According to r²SCAN0, GeSn₂Te₃ (P-3m1) has a cell volume (6 atoms) of 180.2 Å³.

At the r²SCAN+rVV10 level, GaNaTeS (Cc) shows a unit cell volume of 421.1 Å³ and a number of formula units Z of 4.